Calculated properties

Na₅IBr₄ (I4/mmm) by r2SCAN+rVV10 -> cell volume 544.2 Å³, number of formula units Z 2
LaZrPd₂Sb₂ (P3̄m1) by LDA -> conventional cell volume 128.5 Å³, number of atoms in the cell 6
NaCo₄Se₄ (Cmmm) by r2SCAN -> cell volume V (18 atoms) 380.0 Å³
YScPd₂ (Fm3̄m) by LDA -> conventional cell volume 296.3 Å³, number of formula units Z 4, volume per atom 18.52 Å³
MgZnSe₂ (Pmc2₁) by PBE+D3(BJ) -> unit-cell volume 193.4 Å³, number of formula units Z 2
MgSc₃GeN₅ (R3m) by r2SCAN -> unit cell volume (hexagonal axes, 30 atoms) 344.1 Å³
Zr₂Pd₃Ag (P4mm) by HSEsol -> volume of the unit cell 102.2 Å³, number of formula units Z 1, volume per atom 17.04 Å³
Ni₃CuPt₂ (C2/m) by EAM (force field) -> unit cell volume (12 atoms) 142.9 Å³